DFT results

pyrochlore La₂Zr₂O₇ was studied in HSE06+D3, where its unit cell volume equals 1226 Å³ and its number of atoms in the cell equals 88.
Bi₂Sb₂Se₃Te₃ (C2/m) was studied in DFT-PBEsol, where its unit cell volume equals 600.1 Å³ and its number of formula units Z equals 2.
Mn (Cmcm) was studied in PET-MAD-S 1.6 (machine-learned potential), where its unit cell volume equals 167.9 Å³ and its number of atoms in the cell equals 16.
Within DFT (r2SCAN), Lu₆In₂O (Fm-3m) is found to have a unit cell volume (36 atoms) of 833.4 Å³.
CaLa₂ZrO₆ (P2₁/c) was studied in DFT (r2SCAN), where its unit cell volume (20 atoms) equals 292.0 Å³.
Ba₂NbN₃ (C2/c) was studied in DFT (r2SCAN), where its unit cell volume equals 968.6 Å³ and its number of atoms in the cell equals 48.
MgCr₂Se₄ (Fd-3m) was studied in PBEsol+U, where its unit cell volume equals 1234 Å³ and its number of atoms in the cell equals 56.
SrO3 (Aea2) was studied in r²SCAN+SOC, where its unit cell volume (16 atoms) equals 227.9 Å³.
LaCo₂Al₉ (P6/mmm) was studied in DFT (r2SCAN), where its unit cell volume (12 atoms) equals 204.6 Å³.
Within BLYP, Mo₂CrMn₃ (R-3m) is found to have a unit cell volume (hexagonal axes, 18 atoms) of 233.6 Å³.
ScAsSe₃ (P2₁/m) was studied in WC, where its unit cell volume (Z = 2) equals 238.1 Å³ and its volume per atom equals 23.81 Å³.
Within DFT (r2SCAN), Hf₂GaC (P6₃/mmc) is found to have a unit cell volume (Z = 2) of 129.6 Å³.